formula	space group	functional	remark	result
YAgO$_2$	P6$_3$/mmc, hexagonal	HSEsol	-	total magnetic moment 0.00 μB per formula unit
IrTaO$_4$	Cmmm, orthorhombic	r²SCAN	-	magnetic moment per formula unit 0.00 μB
WFeB	Pnma	r²SCAN	-	total magnetic moment 0.00 μB per formula unit
IrPd$_4$Pt$_{15}$	P4/mmm, tetragonal	r²SCAN	-	net magnetic moment 3.77 μB/formula unit
V$_3$Mn$_2$Ga$_6$	Pmmn, orthorhombic	GGA-PBE	another spin order may be lower	total spin moment 3.53 μB per formula unit
VBr$_2$	P$\bar{3}$m1, trigonal	rSCAN	not the ground state	total magnetic moment 3.0 μB per formula unit
Ba$_5$Y$_8$Mn$_4$O$_{21}$	I4/m, tetragonal	r²SCAN	-	total magnetic moment per formula unit 0.00 μB
Ga$_3$Rh$_5$O$_{12}$	C2/c, monoclinic	r²SCAN	-	total spin moment 0.00 μB per formula unit
KAgI$_2$	C2/c, monoclinic	r2SCAN+rVV10	-	total magnetic moment 0.00 μB/formula unit
YHfPd$_6$	P6$_3$/mmc, hexagonal	r²SCAN	-	total spin moment per formula unit 0.00 μB
Sc2Hf3Pt3Cu2Sn5	C2	r²SCAN	-	net magnetic moment 0.00 μB per formula unit
Fr4CoO3	P-1	r2SCAN+U+rVV10	-	magnetic moment 0.00 μB per formula unit
KAuF$_4$	Pm$\bar{3}$m, cubic	r²SCAN	-	magnetic moment per formula unit 0.00 μB
LiV$_2$O$_4$	P2$_1$2$_1$2, orthorhombic	r2SCAN+U	-	magnetic moment 3.00 μB per formula unit
RbNaTe	P6$_3$/mmc, hexagonal	r2SCAN+rVV10	-	total spin moment 0.00 μB per formula unit
CaCdSe2	P4/nmm	r2SCAN+rVV10	-	total spin moment per formula unit 0.00 μB
Fe$_2$CoZn	P4/mmm, tetragonal	revPBE	-	total spin moment 6.65 μB per formula unit
Pb$_4$Cu$_2$Se$_5$	C2/m, monoclinic	r²SCAN	-	net moment per formula unit 0.00 μB
Fe$_3$TeO$_6$	R$\bar{3}$, rhombohedral	r²SCAN	-	total spin moment 0.00 μB/formula unit
BiRuSiO5	C2/c	r²SCAN	-	total magnetic moment 0.00 μB per formula unit
Ni$_3$Cu	I4/mmm, tetragonal	revPBE	-	net magnetisation per formula unit 1.59 μB
Mg2BiN	Imma	r2SCAN+rVV10	-	total spin moment 0.00 μB per formula unit
LaInSe2	R-3m	r²SCAN	-	total spin moment per formula unit 0.00 μB
MnAuIn$_4$	I422, tetragonal	GGA-PBE	another spin order may be lower	magnetic moment 3.44 μB/formula unit